{"formula": "orthorhombic NiAg5Br8", "sg": "Immm", "xc": "r²SCAN+U+rVV10", "volume of the unit cell [Å³]": 700.0, "number of atoms in the cell": 28}
{"formula": "cubic RhFeReGe", "sg": "F-43m", "xc": "mBEEF", "remark": "doubtful", "unit cell volume [Å³]": 213.7, "number of formula units Z": 4, "volume per atom [Å³]": 13.36}
{"formula": "orthorhombic NbTiO4", "sg": "Cmmm", "xc": "PBE", "conventional cell volume (12 atoms) [Å³]": 136.6}
{"formula": "monoclinic TiSnS2Se2", "sg": "P2/m", "xc": "LDA", "unit cell volume (6 atoms) [Å³]": 127.5}
{"formula": "Ta2NbSbO10", "sg": "Amm2", "xc": "PBE", "unit cell volume (Z = 2) [Å³]": 490.4, "volume per atom [Å³]": 17.51}
{"formula": "monoclinic CeBr2Cl2", "sg": "P2/c", "xc": "r²SCAN+rVV10", "cell volume [Å³]": 329.7, "number of atoms in the cell": 10}
{"formula": "hexagonal Ru4B5", "sg": "P6_3/mmc", "xc": "r2SCAN", "conventional cell volume [Å³]": 173.7, "number of formula units Z": 2}
{"formula": "rhombohedral Sn4Ge3Pb3", "sg": "R3m", "xc": "HSE06", "unit cell volume (hexagonal axes) [Å³]": 995.4, "number of formula units Z": 3, "volume per atom [Å³]": 33.18}
{"formula": "cubic perovskite barium metasilicate", "xc": "r2SCAN", "unit cell volume [Å³]": 54.46, "number of atoms in the cell": 5}
{"formula": "monoclinic In4CdSb4Se", "sg": "Cm", "xc": "HSE06+D3", "volume of the conventional unit cell (20 atoms) [Å³]": 645.4}
{"formula": "rhombohedral LaRbO2", "sg": "R-3m", "xc": "WC", "unit cell volume (hexagonal axes) [Å³]": 232.6, "number of formula units Z": 3}
{"formula": "rhombohedral HfZn2SiO6", "sg": "R3", "xc": "SevenNet-0 (machine-learned potential)", "unit-cell volume (hexagonal axes) [Å³]": 307.6, "number of atoms in the cell": 30}
{"formula": "rhombohedral SiAsH", "sg": "R3m", "xc": "LDA", "unit cell volume (hexagonal axes, Z = 3) [Å³]": 162.4}
{"formula": "tetragonal Ca2ClFAt2", "sg": "P-4m2", "xc": "PET-MAD-S 1.6+D3(BJ) (machine-learned potential)", "volume of the unit cell (Z = 1) [Å³]": 172.8}
{"formula": "orthorhombic Mn2O3 (dimanganese trioxide)", "sg": "Pbcn", "xc": "r²SCAN+rVV10", "unit-cell volume (20 atoms) [Å³]": 201.0}
{"formula": "cubic Hf3SiO8", "sg": "P-43m", "xc": "PET-OMAD-S (machine-learned potential)", "unit cell volume [Å³]": 123.0, "number of formula units Z": 1}
{"formula": "orthorhombic Ni3Fe5", "sg": "Cmmm", "xc": "EAM (force field)", "remark": "doubtful: it relaxed to a cell whose proportions differ from the given one's by over 8%", "unit cell volume (16 atoms) [Å³]": 185.7, "volume per atom [Å³]": 11.61}
{"formula": "rhombohedral FeLa2ScO6", "sg": "R-3", "xc": "CHGNet 0.3.0 (machine-learned potential)", "remark": "not the ground state", "unit cell volume (hexagonal axes, 30 atoms) [Å³]": 389.5}
{"formula": "La2Fe2SiGe3", "sg": "Pm", "xc": "PBEsol", "unit cell volume (8 atoms) [Å³]": 146.7}
{"formula": "monoclinic Cu2AgAl", "sg": "P2/m", "xc": "PBEsol", "unit cell volume [Å³]": 54.13, "number of formula units Z": 1, "volume per atom [Å³]": 13.53}
{"formula": "brannerite-type zinc metavanadate", "xc": "SevenNet-0+D3(BJ) (machine-learned potential)", "unit cell volume (18 atoms) [Å³]": 203.2, "volume per atom [Å³]": 11.29}
{"formula": "fluorite-type CoSi2", "sg": "Fm-3m", "xc": "optB88-vdW", "unit cell volume (Z = 4) [Å³]": 155.0}
{"formula": "rhombohedral ScBN2", "sg": "R3m", "xc": "PBEsol", "unit cell volume (hexagonal axes, 12 atoms) [Å³]": 117.7}
{"formula": "monoclinic HfSi3O8", "sg": "C2", "xc": "PBE", "unit-cell volume (24 atoms) [Å³]": 440.0, "volume per atom [Å³]": 18.33}
{"formula": "scheelite-type BaMoO4", "sg": "I41/a", "xc": "r²SCAN+U+rVV10", "conventional cell volume [Å³]": 395.0, "number of atoms in the cell": 24}
{"formula": "Cd8S7Se", "sg": "P3m1", "xc": "PBEsol+D3(BJ)", "cell volume [Å³]": 396.7, "number of formula units Z": 1, "volume per atom [Å³]": 24.79}
{"formula": "rhombohedral ScCsS2", "sg": "R-3m", "xc": "vdW-DF2", "unit cell volume (hexagonal axes) [Å³]": 331.6, "number of formula units Z": 3}
{"formula": "tetragonal InCu2La2", "sg": "P4/mbm", "xc": "r2SCAN", "unit cell volume [Å³]": 242.9, "number of formula units Z": 2}
{"formula": "Mg2AgGaTe3Se", "sg": "Cm", "xc": "PBEsol", "cell volume [Å³]": 477.8, "number of formula units Z": 2}
{"formula": "triclinic Cr5P4O16", "sg": "P-1", "xc": "r²SCAN+U", "unit cell volume [Å³]": 299.0, "number of atoms in the cell": 25}
{"formula": "rhombohedral ZnCu2Mg4", "sg": "R-3m", "xc": "r2SCAN", "volume of the unit cell (hexagonal axes) [Å³]": 367.4, "number of formula units Z": 3, "volume per atom [Å³]": 17.50}
{"formula": "orthorhombic InCu4", "sg": "Imma", "xc": "r2SCAN", "unit cell volume [Å³]": 268.8, "number of atoms in the cell": 20, "volume per atom [Å³]": 13.44}